DFT results

According to r²SCAN+D3(BJ), AgC4N3 (space group Ima2) (remark: doubtful: it relaxed to a cell whose proportions differ from the given one's by over 8%) has a unit cell volume of 475.9 Å³ and a number of atoms in the cell of 32. According to r²SCAN, TaPbP (space group P4/nmm) has a unit cell volume (Z = 2) of 121.7 Å³. At the r²SCAN+rVV10 level, monoclinic Ni4Li3SbO8 (space group C2/m) shows a unit cell volume of 292.8 Å³, a number of atoms in the cell of 32 and a volume per atom of 9.150 Å³. According to GGA-PBE, hexagonal Co3LiB2 (space group P6/mmm) has a unit cell volume (6 atoms) of 60.30 Å³. According to r²SCAN+rVV10, monoclinic AgFrPS3 (space group C2/m) has a unit cell volume of 687.6 Å³, a number of atoms in the cell of 24 and a volume per atom of 28.65 Å³. At the r²SCAN level, orthorhombic Nd6P4Te (space group Cmcm) shows a unit cell volume (Z = 4) of 1231 Å³. According to vdW-DF3-opt1, trigonal La3N2S (space group P-3m1) has a unit cell volume (6 atoms) of 121.7 Å³. According to PET-OMat-S (machine-learned potential), trigonal carborundum (space group P3m1) has a unit cell volume of 86.63 Å³ and a number of atoms in the cell of 8. At the HSE06 level, trigonal WTaN2 (space group P31m) shows a unit cell volume of 131.9 Å³ and a number of atoms in the cell of 12. At the vdW-DF3-opt2 level, rhombohedral Li5NCl2 (space group R-3m) shows a unit cell volume (hexagonal axes, 24 atoms) of 323.0 Å³ and a volume per atom of 13.46 Å³. At the PBE0 level, tetragonal PbHgSe2 (space group P-4m2) shows a unit cell volume of 138.2 Å³ and a number of formula units Z of 1. At the HSE06 level, BaCuCrAs2 (space group I-4m2) shows a unit cell volume (10 atoms) of 223.6 Å³. At the MACE-MPA-0 (machine-learned potential) level, CuAl2-type NiZr2 shows a unit cell volume of 224.5 Å³, a number of atoms in the cell of 12 and a volume per atom of 18.71 Å³. At the r²SCAN level, hexagonal Cu2InSb (space group P-6m2) shows a unit cell volume of 74.65 Å³ and a number of formula units Z of 1. At the r²SCAN level, orthorhombic GaCaGe (space group Imm2) shows a unit cell volume of 266.4 Å³, a number of formula units Z of 4 and a volume per atom of 22.20 Å³. At the GGA-PBE level, cadmium(II) telluride shows a unit cell volume of 290.0 Å³ and a number of formula units Z of 4.